DFT results

## cubic Fr2AgBiCl6 [Fm-3m, cubic]
r2SCAN+rVV10 results
volume: 31.2 Å³ per atom

## monoclinic La4Ni2Hg3 [P2/m, monoclinic]
r2SCAN meta-GGA results
volume: 25.4 Å³ per atom

## rhombohedral Y5Ti3N8 [R-3m, rhombohedral], uniaxial strain ∥ [1-100]: -0.8%
PET-OMat-S (machine-learned potential) results
volume: 12.5 Å³ per atom

## tetragonal ScGeO [P4/nmm, tetragonal]
r2SCAN meta-GGA results
volume: 15.6 Å³ per atom